Calculations on As2 Ba1 Ca1 Cu2 [P-3m1] with r2SCAN yield a cell volume (6 atoms) of 133.7 Å³.